Computed values

formula	symmetry	functional	result
CdZn2O3	Cmc21	HSE06 hybrid DFT	cell volume V (Z = 4) 317.1 Å³
Zr3ScMgCN4	Imm2	r2SCAN meta-GGA	unit-cell volume (20 atoms) 237.8 Å³
BaSrTi2O6	P4/mmm	MACE-MPA-0+D3(BJ) (machine-learned potential)	volume of the unit cell 124.4 Å³; number of atoms in the cell 10; volume per atom 12.44 Å³
Ga8Ni3CoSr4	Cm	SevenNet-l3i5 (machine-learned potential)	unit-cell volume 658.4 Å³; number of atoms in the cell 32
Hg5SSe2Te2	R3m	revPBE	conventional cell volume (hexagonal axes) 962.0 Å³; number of formula units Z 3
alpha-quartz SiO2	P3221	DFT (PBEsol)	unit cell volume 116.1 Å³; number of formula units Z 3
RaLi2GeTeSe3	Cm	PET-MAD-S 1.6 (machine-learned potential)	unit cell volume (16 atoms) 463.5 Å³
PH2F3	Imm2	r2SCAN+rVV10	conventional cell volume 134.6 Å³; number of atoms in the cell 12